Simulation summary

| Formula | Symmetry | Functional | Formation energy [eV per atom] |
|---|---|---|---|
| Ba4AgMo5O20 | I41/a | r2SCAN+U | -2.37 |
| Li3V5O10 | P-1 | r2SCAN+U | -2.45 |
| RhTh2I2 | C2/m | r2SCAN+rVV10 | -1.18 |
| LaRhGa11 | C2/m | r2SCAN meta-GGA | -0.24 |